| Crystal | Space group | Method | Result |
|---|---|---|---|
| D019 Ti3Ga | P63/mmc | PBEsol | unit cell volume (Z = 2) 125.7 Å³ |
| Co3 Fe1 Si2 | C2/m | CHGNet 0.3.0 (machine-learned potential) | unit cell volume (12 atoms) 130.8 Å³ |
| Ag2SbAlSe4 | Ama2 | MACE-MPA-0 (machine-learned potential) | unit cell volume 912.7 Å³; number of atoms in the cell 32; volume per atom 28.52 Å³ |
| Al1 Ca1 Gd1 O4 | Cmc2_1 | PBE | unit cell volume (28 atoms) 328.4 Å³ |
| Bi2 Cs2 Mg1 Sr1 | P-4m2 | AM05 | unit cell volume (Z = 1) 262.5 Å³; volume per atom 43.75 Å³ |
| Sc3Zn2Ga | P4/mmm | SevenNet-0 (machine-learned potential) | unit cell volume 114.1 Å³; number of atoms in the cell 6 |
| Os1 Sb4 Si4 | P1 | PBEsol | cell volume V 203.6 Å³; number of atoms in the cell 9 |
| Ga1 Ge2 Sb1 Se3 Te2 | P3m1 | rVV10 | conventional cell volume 241.9 Å³; number of atoms in the cell 9 |
| Au1 Ni1 Ti2 | P4mm | SevenNet-0 (machine-learned potential) | unit-cell volume (Z = 1) 61.07 Å³ |
| CdZnTeSe | Pmm2 | MACE-MPA-0+D3(BJ) (machine-learned potential) | unit cell volume (4 atoms) 114.4 Å³ |
| Ga1 In2 Lu1 O6 | R3 | MACE-MPA-0 (machine-learned potential) | unit cell volume (hexagonal axes, 30 atoms) 373.4 Å³; volume per atom 12.45 Å³ |
| Cu2 In2 Se5 Zn1 | Cm | r2SCAN | unit cell volume 484.4 Å³; number of atoms in the cell 20 |
| antifluorite Na2S | Fm-3m | HSE06 | unit cell volume 279.7 Å³; number of formula units Z 4 |
| B1 Pt2 | P6_3/mmc | PET-OMat-S (machine-learned potential) | unit-cell volume (Z = 2) 78.13 Å³; volume per atom 13.02 Å³ |
| As4 Ba3 Cu2 Mg2 | P-3m1 | PBEsol | volume of the conventional unit cell 276.5 Å³; number of atoms in the cell 11 |
| CrMo2C2 | C2/m | MACE-MPA-0 (machine-learned potential) | volume of the conventional unit cell 108.3 Å³; number of atoms in the cell 10 |
| Lu1 N3 W1 | C2/c | HSE06 | conventional cell volume 601.1 Å³; number of formula units Z 8 |
| Hf1 Mg4 O8 Sn1 | C2/m | PBEsol | conventional cell volume 325.4 Å³; number of atoms in the cell 28 |
| Gd1 N1 | Fm-3m | revPBE+D3 | cell volume (Z = 4) 119.5 Å³ |
| quartz-type GaAsO4 | - | r2SCANh | volume of the unit cell (Z = 3) 247.1 Å³ |
| Co2 Se13 Ta4 | C2/m | r2SCAN+rVV10 | volume of the conventional unit cell 831.8 Å³; number of formula units Z 2 |
| B2 TmCd | - | r2SCAN | volume of the conventional unit cell (2 atoms) 49.40 Å³ |
| Pb2 S3 Zn1 | Immm | r2SCAN | cell volume V 277.7 Å³; number of atoms in the cell 12; volume per atom 23.14 Å³ |
| Cu2 Hf3 Ni1 Zn3 | P-62m | r2SCAN | cell volume V (Z = 1) 139.0 Å³; volume per atom 15.45 Å³ |
| Pt1 Tl4 | Im-3m | PBEsol | unit-cell volume 280.3 Å³; number of formula units Z 2 |
| F3 La1 | P6_3/m | PET-OMat-S (machine-learned potential) | unit cell volume (Z = 2) 134.8 Å³ |
| zinc-blende MgSe | - | r2SCAN+rVV10 | unit-cell volume 208.4 Å³; number of atoms in the cell 8 |
| Hg1 Pb4 S5 | I-4m2 | LDA | volume of the unit cell 646.0 Å³; number of formula units Z 2 |
| Nb1 Ru5 | Cmmm | PBEsol | unit cell volume (Z = 2) 168.6 Å³ |
| Fe2Ga | P-3m1 | HSE06 | conventional cell volume 38.58 Å³; number of formula units Z 1; volume per atom 12.86 Å³ |
| C1 Nb1 Si1 Sn1 | P3m1 | PBE | unit-cell volume 71.01 Å³; number of formula units Z 1 |
| 1T-SnSe2 | - | r2SCAN+rVV10 | cell volume V (3 atoms) 79.23 Å³ |